DFT results

According to r2SCAN, the uranium platinum arsenide UPtAs [P3m1] has an energy of formation of -1.0 eV/atom.
According to PBEsol, the radium gallium rhenium nitride RaGaReN<sub>4</sub> [I-4] has an energy of formation of -0.5 eV/atom.
According to r2SCAN, tantalum oxide phosphate (TaO(PO<sub>4</sub>)) [Cc] has a net moment of 0.0 μB/atom.
At the r2SCAN level, Ca<sub>2</sub>ErGa<sub>3</sub> intermetallic [Cmcm] (remark: 4f moments left out) shows a net moment of 0.0 μB/atom.
According to PBE, CaGdPd intermetallic [P-62m] has a largest atomic moment of 7.11 μB, a magnetisation of 1.10 T, a size of the spin polarisation at Fermi level of 15 % and a lead of parallel spins over the best other order of 3 meV per magnetic atom.
According to r2SCAN, the indium scandium aluminum nitride InSc<sub>2</sub>Al<sub>3</sub>N<sub>6</sub> [Amm2] has a mean electron mass of 0.47 m_e.
According to r2SCAN, Cr2SeS [C2] has a mean electron mass of 0.44 m_e.
As measured, WB2 (hexagonal) has a density of 12.75 g/cm³. According to r2SCAN, AlB2-type tungsten diboride has a density of 13.00 g/cm³, a cohesive energy of 6.83 eV/atom and a states at Fermi level of 0.429 per eV per atom.
According to r2SCAN, Ga3AsP2 [I-4m2] has a density of 4.55 g/cm³, an energy above competing phases of 7 meV/atom and a cohesive energy of 3.52 eV/atom.
According to PBEsol, with the gap widened to HSE06's, KLiTe [P4/nmm] (carriers: holes) has an electronic permittivity with the gap widened to HSE06's of 4.1 and a static permittivity with the gap widened to HSE06's of 8.2.
At the r²SCAN+rVV10 level, the lithium silver gold telluride Li<sub>3</sub>Ag<sub>9</sub>Au<sub>4</sub>Te<sub>8</sub> [R3] shows a shear modulus of 14 GPa and a Young's modulus of 38 GPa.
At the r2SCAN level, the potassium rhodium fluoride K<sub>2</sub>RhF<sub>4</sub> [I4/mmm] (remark: the magnetic order is undecided) shows a net moment of 0.0 μB/atom.